- tetragonal MoPdPt$_{6}$ in P4/mmm, No. 123: DFT (r2SCAN) reflectance at 450 nm 70 %, reflectance at 550 nm 72 %, reflectance at 633 nm 74 %, reflectance at 650 nm 74 %
- Sc2HfZn2 in Cmcm: DFT (r2SCAN) reflectance at 450 nm 52 %, reflectance at 550 nm 51 %, reflectance at 633 nm 52 %, reflectance at 650 nm 52 %
- tetragonal Ca$_{2}$Bi$_{4}$Sb in I4/mmm, No. 139: r²SCAN+rVV10 reflectance at 450 nm 58 %, reflectance at 550 nm 76 %, reflectance at 633 nm 81 %, reflectance at 650 nm 81 %
- cubic Ca$_{6}$Mg$_{2}$P in Fm$\bar{3}$m, No. 225: DFT (r2SCAN) reflectance at 450 nm 43 %, reflectance at 550 nm 38 %, reflectance at 633 nm 58 %, reflectance at 650 nm 59 %